DFT results

ordered HgTe0.8Se0.2 (space group No. 160) by HSE06 + spin-orbit coupling → intrinsic Seebeck coefficient at 300 K -14 μV/K, intrinsic Seebeck coefficient at 600 K -45 μV/K, intrinsic Seebeck coefficient at 900 K -44 μV/K
As2 Ca1 Ru2 (space group No. 139) by HSE06 + spin-orbit coupling → intrinsic Seebeck coefficient at 300 K -1 μV/K, intrinsic Seebeck coefficient at 600 K -2 μV/K, intrinsic Seebeck coefficient at 900 K -2 μV/K
Ca3 H2 Sn1 (space group No. 63) by r²SCAN + spin-orbit coupling (remark: The undoped crystal's own electrons and holes change the coefficient by 10 μV/K or more up to 10¹⁹ per cm³ at 600 K and up to 10²⁰ at 900 K, and the second set's often at heavier doping and lower temperature too. Those values, of which some even have their sign reversed, hang on the gap, and on giving electrons and holes the same relaxation time. r2SCAN usually makes a gap too narrow. HSE06 gives these bands a gap of 0.51 eV) → intrinsic c-axis thermopower at 300 K -631 μV/K, intrinsic c-axis thermopower at 600 K -365 μV/K, intrinsic c-axis thermopower at 900 K -264 μV/K
AgCd2GaO4 (space group I-42m) by r²SCAN + spin-orbit coupling (remark: The undoped crystal's own electrons and holes change the coefficient by 10 μV/K or more up to 10²⁰ per cm³ at 300 K, up to 10²¹ at 600 K and up to 10²¹ at 900 K, and the second set's often at heavier doping and lower temperature too. Those values, of which some even have their sign reversed, hang on the overlap, and on giving electrons and holes the same relaxation time. r2SCAN can close a real gap. HSE06 gives these bands a gap of 1.07 eV) → intrinsic Seebeck coefficient at 300 K -50 μV/K, intrinsic Seebeck coefficient at 600 K -57 μV/K, intrinsic Seebeck coefficient at 900 K -65 μV/K
Bi2 Hf3 Pt4 Sb2 (space group No. 121) by r²SCAN + spin-orbit coupling (remark: The undoped crystal's own electrons and holes change the coefficient by 10 μV/K or more up to 10¹⁸ per cm³ at 600 K and up to 10¹⁹ at 900 K, and the second set's often at heavier doping and lower temperature too. Those values, of which some even have their sign reversed, hang on the gap, and on giving electrons and holes the same relaxation time. HSE06 gives these bands a gap of 0.71 eV) → thermoelectric power of the undoped crystal parallel to the a axis at 300 K -181 μV/K, thermoelectric power of the undoped crystal parallel to the a axis at 600 K -127 μV/K, thermoelectric power of the undoped crystal parallel to the a axis at 900 K -104 μV/K, intrinsic c-axis thermopower at 300 K -334 μV/K, intrinsic c-axis thermopower at 600 K 24 μV/K, intrinsic c-axis thermopower at 900 K 96 μV/K
Ba2CaSnS4 (space group P2/m) by r²SCAN + spin-orbit coupling → S (undoped, highest-σ direction, 900 K) -301 μV/K, thermopower S at 900 K (undoped, direction of second-highest electrical conductivity) -513 μV/K, S (undoped, third-best conducting axis, 900 K) -427 μV/K
B4 Ti3 (space group No. 71) by HSE06 + spin-orbit coupling → intrinsic Seebeck coefficient at 300 K 0 μV/K, intrinsic Seebeck coefficient at 600 K -2 μV/K, intrinsic Seebeck coefficient at 900 K -3 μV/K
Al1 As1 Ga2 Te3 (space group No. 8) by r²SCAN + spin-orbit coupling (remark: The undoped crystal's own electrons and holes change the coefficient by 10 μV/K or more up to 10¹⁹ per cm³ at 600 K and up to 10¹⁹ at 900 K, and the second set's often at heavier doping and lower temperature too. Those values, of which some even have their sign reversed, hang on the gap, and on giving electrons and holes the same relaxation time. r2SCAN usually makes a gap too narrow. HSE06 gives these bands a gap of 0.75 eV) → S (undoped, highest-σ direction, 300 K) 241 μV/K, S (undoped, highest-σ direction, 600 K) 113 μV/K, S (undoped, highest-σ direction, 900 K) 69 μV/K, thermopower S at 300 K (undoped, direction of second-highest electrical conductivity) -579 μV/K, thermopower S at 600 K (undoped, direction of second-highest electrical conductivity) -398 μV/K, thermopower S at 900 K (undoped, direction of second-highest electrical conductivity) -334 μV/K
Cl1 Cu1 Se2 (space group No. 14) by r²SCAN + spin-orbit coupling (remark: The undoped crystal's own electrons and holes change the coefficient by 10 μV/K or more up to 10¹⁸ per cm³ at 600 K and up to 10¹⁹ at 900 K, and the second set's often at heavier doping and lower temperature too. Those values, of which some even have their sign reversed, hang on the gap, and on giving electrons and holes the same relaxation time. r2SCAN usually makes a gap too narrow) → S (undoped, highest-σ direction, 600 K) -285 μV/K, S (undoped, highest-σ direction, 900 K) -250 μV/K, thermopower S at 900 K (undoped, direction of second-highest electrical conductivity) -278 μV/K, S (undoped, third-best conducting axis, 600 K) -222 μV/K
Au2 F6 Pd1 (space group No. 2) by HSE06 + spin-orbit coupling → intrinsic Seebeck coefficient at 900 K -868 μV/K
ordered CdSnAs1.5P0.5 (space group No. 5) by r²SCAN + spin-orbit coupling (remark: The undoped crystal's own electrons and holes change the coefficient by 10 μV/K or more up to 10¹⁸ per cm³ at 300 K, up to 10¹⁹ at 600 K and up to 10¹⁹ at 900 K, and the second set's often at heavier doping and lower temperature too. Those values, of which some even have their sign reversed, hang on the gap, and on giving electrons and holes the same relaxation time. r2SCAN usually makes a gap too narrow. HSE06 gives these bands a gap of 0.50 eV) → S (undoped, third-best conducting axis, 300 K) -229 μV/K, S (undoped, third-best conducting axis, 600 K) -125 μV/K, S (undoped, third-best conducting axis, 900 K) -90 μV/K
defect chalcopyrite CdIn2Te4 by HSE06 + spin-orbit coupling → thermoelectric power of the undoped crystal parallel to the a axis at 900 K -475 μV/K, intrinsic c-axis thermopower at 900 K -301 μV/K
Li4 Pt3 Si1 (space group No. 155) by r²SCAN + spin-orbit coupling (remark: The undoped crystal's own electrons and holes change the coefficient by 10 μV/K or more up to 10²¹ per cm³ at 300 K, up to 10²¹ at 600 K and up to 10²¹ at 900 K, and the second set's often at heavier doping and lower temperature too. Those values hang on the overlap, and on giving electrons and holes the same relaxation time. HSE06 gives these bands no gap) → thermoelectric power of the undoped crystal parallel to the a axis at 300 K 0 μV/K, thermoelectric power of the undoped crystal parallel to the a axis at 600 K 2 μV/K, thermoelectric power of the undoped crystal parallel to the a axis at 900 K 2 μV/K, intrinsic c-axis thermopower at 300 K 0 μV/K, intrinsic c-axis thermopower at 600 K 1 μV/K, intrinsic c-axis thermopower at 900 K 3 μV/K
Ag1 Ga1 Se1 Te1 (space group No. 9) by HSE06 + spin-orbit coupling → S (undoped, highest-σ direction, 600 K) -566 μV/K, S (undoped, highest-σ direction, 900 K) -449 μV/K, thermopower S at 600 K (undoped, direction of second-highest electrical conductivity) -705 μV/K, thermopower S at 900 K (undoped, direction of second-highest electrical conductivity) -454 μV/K, S (undoped, third-best conducting axis, 600 K) -710 μV/K, S (undoped, third-best conducting axis, 900 K) -477 μV/K
As2 Ru3 Ti2 (space group No. 160) by r²SCAN + spin-orbit coupling (remark: The undoped crystal's own electrons and holes change the coefficient by 10 μV/K or more up to 10¹⁸ per cm³ at 600 K and up to 10¹⁹ at 900 K, and the second set's often at heavier doping and lower temperature too. Those values hang on the gap, and on giving electrons and holes the same relaxation time. r2SCAN usually makes a gap too narrow. HSE06 gives these bands a gap of 0.86 eV) → intrinsic Seebeck coefficient at 300 K 173 μV/K, intrinsic Seebeck coefficient at 600 K 115 μV/K, intrinsic Seebeck coefficient at 900 K 148 μV/K
TiSi2-type RuAl2 by HSE06 + spin-orbit coupling → thermoelectric power of the undoped crystal parallel to the a axis at 300 K 919 μV/K, thermoelectric power of the undoped crystal parallel to the a axis at 600 K 476 μV/K, thermoelectric power of the undoped crystal parallel to the a axis at 900 K 327 μV/K, intrinsic b-axis thermopower at 300 K 681 μV/K, intrinsic b-axis thermopower at 600 K 294 μV/K, intrinsic b-axis thermopower at 900 K 172 μV/K